Compound, Symmetry, Theory, Result
C14H24Br3CoN4, P-1, r²SCAN+rVV10, electron effective mass m* along a direction tilted 7° from the reciprocal axis a* 3.9 mₑ; effective electron mass at 14° to the c direction 4.9 mₑ; electron effective mass at 12° from the normal to the ac plane 6.6 mₑ
RbAgAu2S2, C2/m, r²SCAN+rVV10, electron effective mass along the b axis 0.25 mₑ; effective electron mass at 18° to the ab-plane normal 0.47 mₑ; electron effective mass in a direction tilted 18 degrees from the a axis 0.81 mₑ